First-principles data

* NaH3Se2O6 (#14): HSE06 hybrid DFT cell volume V (24 atoms) 305.8 Å³
* Co2AlSi (#225): r2SCAN meta-GGA cell volume V (16 atoms) 172.8 Å³, volume per atom 10.80 Å³
* LuTe3 (Cmcm): rev-vdW-DF2 cell volume V 466.6 Å³, number of atoms in the cell 16
* Ba3ScTi2O9 (#63): r2SCAN+U cell volume V (Z = 4) 841.2 Å³, volume per atom 14.02 Å³
* CaSr4O5 (#12): PET-MAD-S 1.6 (machine-learned potential) cell volume V 331.3 Å³, number of formula units Z 2, volume per atom 16.56 Å³
* Sn5Se6 (#12): DFT (PBEsol) cell volume V 589.5 Å³, number of formula units Z 2, volume per atom 26.80 Å³
* Pd6CuBi (#123): r2SCAN meta-GGA cell volume V 125.5 Å³, number of atoms in the cell 8
* Gd2W3O12 (#198): HSE06 hybrid DFT cell volume V (Z = 4) 1586 Å³, volume per atom 23.33 Å³
* NiPd (#166): r2SCAN meta-GGA cell volume V (hexagonal axes) 78.84 Å³, number of formula units Z 3
* ZnTiGa2 (#123): optB88-vdW cell volume V (Z = 1) 60.91 Å³
* PbZrO2Se (#123): DFT (PBEsol) cell volume V 92.84 Å³, number of atoms in the cell 5, volume per atom 18.57 Å³
* Na2K2SSe (#99): r2SCAN+rVV10 cell volume V 169.7 Å³, number of formula units Z 1
* MoNi4P (P-62m): r2SCAN meta-GGA cell volume V 205.7 Å³, number of formula units Z 3
* NbS2IBr (#2): HSE06+D3(BJ) cell volume V 248.7 Å³, number of atoms in the cell 10
* C8H7NTe2 (#4): HSE06+D3 cell volume V (Z = 2) 492.5 Å³, volume per atom 13.68 Å³
* Ba2SrPbHf4O12 (#139): r2SCAN meta-GGA cell volume V (Z = 2) 566.8 Å³
* VB3 (C2/m): HSE06 hybrid DFT cell volume V 121.3 Å³, number of atoms in the cell 16
* MnFe5GeGa (#38): SevenNet-0 (machine-learned potential) cell volume V 191.4 Å³, number of atoms in the cell 16
* Ce2O2Se (#164): r2SCAN meta-GGA cell volume V 99.65 Å³, number of atoms in the cell 5
* BaAu(SeO3)2 (#15): r2SCAN meta-GGA cell volume V (Z = 4) 714.4 Å³
* HfRu4Zn2Ge (P4/mmm): HSE06 hybrid DFT cell volume V (Z = 1) 113.5 Å³
* Ba3Pd2S (#65): r2SCAN meta-GGA cell volume V (12 atoms) 387.1 Å³
* Li3CuB4C4 (#10): PET-OMat-S (machine-learned potential) cell volume V (Z = 1) 95.70 Å³
* Ba6Mg2CrTaMo2O18 (#71): r2SCAN+U cell volume V 794.4 Å³, number of formula units Z 2, volume per atom 13.24 Å³